Calculated properties

InVSc2C (space group P4/mmm) was studied in r2SCAN, where its density of electronic states at ε_F equals 0.28 per eV per atom.
Within r2SCAN, SnGa2Zn2 (space group I4/mmm) is found to have a density of electronic states at ε_F of 0.36 per eV per atom.
Ru5Y2B4 (space group Fmmm) was studied in r2SCAN, where its density of electronic states at ε_F equals 0.61 per eV per atom.
Within r2SCAN, MnCr4V3 (space group P4/mmm) is found to have a density of electronic states at ε_F of 0.66 per eV per atom.
PdIr2RuLa6 (space group R3) was studied in r2SCAN, where its density of electronic states at ε_F equals 0.47 per eV per atom.
Within r2SCAN, PdNiMg2 (space group Fm-3m) is found to have a density of electronic states at ε_F of 0.44 per eV per atom.
Within r2SCAN, GaRh4Sc2Ge (space group P4/mmm) is found to have a density of electronic states at ε_F of 0.56 per eV per atom.
Within r2SCAN, Ga4Yb (space group C2/m) is found to have a density of electronic states at ε_F of 0.24 per eV per atom.
Bi3La2Ca (space group Immm) was studied in r²SCAN+rVV10, where its density of electronic states at ε_F equals 0.73 per eV per atom.
CaYMn2O6 (space group Pmc21) was studied in r²SCAN+U, where its density of electronic states at ε_F equals 0.15 per eV per atom.
YIrPO (space group P4/nmm) was studied in r2SCAN, where its density of electronic states at ε_F equals 0.22 per eV per atom.
Cu3RhSr2As4 (space group P-4m2) was studied in r2SCAN, where its density of electronic states at ε_F equals 0.37 per eV per atom.
Within r2SCAN, MnNi3Al4 (space group P4/mmm) is found to have a density of electronic states at ε_F of 0.43 per eV per atom.
Within r2SCAN, AlZr8 (space group I4/mmm) is found to have a density of electronic states at ε_F of 0.92 per eV per atom.
Pt2CoTi (space group P4/mmm) was studied in r2SCAN, where its density of electronic states at ε_F equals 0.25 per eV per atom.
Within r2SCAN, Ga2Pd8Zr (space group C2/m) is found to have a density of electronic states at ε_F of 0.45 per eV per atom.
Zn2RuY (space group Pnma) was studied in r2SCAN, where its density of electronic states at ε_F equals 0.52 per eV per atom.
AgCu2O10S2 (space group C2/m) was studied in r2SCAN, where its density of electronic states at ε_F equals 0.064 per eV per atom.
Ba2Ag5Ga5 (space group Amm2) was studied in r2SCAN, where its density of electronic states at ε_F equals 0.33 per eV per atom.
Within r²SCAN+rVV10, Pb3Sn4S8 (space group C2/m) is found to have a density of electronic states at ε_F of 0.019 per eV per atom.
Ce2Ni2Sn (space group Immm) was studied in r2SCAN, where its density of electronic states at ε_F equals 1.20 per eV per atom.
Within r²SCAN+rVV10, Bi3La (space group I4/mmm) is found to have a density of electronic states at ε_F of 0.64 per eV per atom.
Within r2SCAN, Ba2Pd3Ag (space group R-3m) is found to have a density of electronic states at ε_F of 0.57 per eV per atom.
Within r2SCAN, Ru7Lu4Ge6 (space group Im-3m) is found to have a density of electronic states at ε_F of 0.67 per eV per atom.